Simulation summary

Task: estimate the r²SCAN+rVV10 result for RbAgPtBr₆ [P312, no. 149].
Answer: electron effective mass in the ab plane 5.3 m_e and effective electron mass in the c direction 3.4 m_e

Q: What does r²SCAN+rVV10 give for C₁₅H₁₅O₂RuS [P1̄, no. 2]?
A: The effective electron mass in the c direction is 7.7 m_e.